Simulation summary

Mg2HfO4 (space group C2/m, No. 12), Cl-for-O substitution (ClO), Wyck. 4i, x/a = 0.45, y/b = 0, z/c = 0.21 by r2SCAN with HSE06 band edges (remark: further charges may be stable) => free-to-bound emission linewidth at 300 K (hole capture in charge state 0) 0.76 eV
MoO3 (space group P63/m, No. 176), N-for-O substitution (NO), 6h site at (0.5, 0.42, 0.25) by r2SCAN with HSE06 band edges => free-to-bound emission linewidth at 300 K (hole capture in charge state -1) 0.57 eV
Zn2GaPN4 (space group I-4), Eu on Zn's site, site 2c at 0 0.5 0.25 by r2SCAN with HSE06 band edges => photoluminescence linewidth at 300 K for recombination of a conduction-band electron with the defect in charge state +1 0.43 eV
rhombohedral YOF (space group R-3m, No. 166), O on the F site (OF) by r2SCAN with HSE06 band edges => photoluminescence linewidth at 300 K for recombination of a conduction-band electron with the defect in charge state 0 0.72 eV
Cu2CdSnTeSe3 (space group Cm), Sb on Sn's site by r2SCAN+rVV10 with HSE06 band edges => free-to-bound emission linewidth at 300 K (hole capture in charge state 0) 0.21 eV
Zn2GeSiN4 (space group P21), Co on Zn's site, site 2a at 0.08 0 0.37 by r2SCAN with HSE06 band edges => photoluminescence linewidth at 300 K for recombination of a conduction-band electron with the defect in charge state +1 0.45 eV
Ag2BeGeSe4 (space group I-4, No. 82), Sb-for-Ge substitution (SbGe) by r2SCAN with HSE06 band edges => free-to-bound emission linewidth at 300 K (hole capture in charge state 0) 0.29 eV
perovskite KMgF3 (space group Pm-3m), Mg on K's site by r2SCAN with HSE06 band edges => free-to-bound emission linewidth at 300 K (hole capture in charge state 0) 0.80 eV
Ti2Pt2SnSi (space group Pm), Si vacancy, site 1a at 0.25 0 0.24 by r2SCAN with HSE06 band edges (remark: further charges may be stable) => photoluminescence linewidth at 300 K for recombination of a conduction-band electron with the defect in charge state 0 0.18 eV
Cu2ScInO4 (space group P-3m1, No. 164), N-for-O substitution (NO), Wyckoff position 2d (1/3, 2/3, 0.41) by r2SCAN with HSE06 band edges (remark: further charges may be stable) => photoluminescence linewidth at 300 K for recombination of a conduction-band electron with the defect in charge state 0 0.40 eV
CaZr(SO4)3 (space group R3c, No. 161), Al-for-Zr substitution (AlZr) by r2SCAN with HSE06 band edges => photoluminescence linewidth at 300 K for recombination of a conduction-band electron with the defect in charge state 0 0.88 eV
beta-MgMoO4, Fe-for-Mg substitution (FeMg), Wyck. 4i, x/a = 0.2, y/b = 0, z/c = 0.36 by r2SCAN with HSE06 band edges => free-to-bound emission linewidth at 300 K (hole capture in charge state 0) 0.58 eV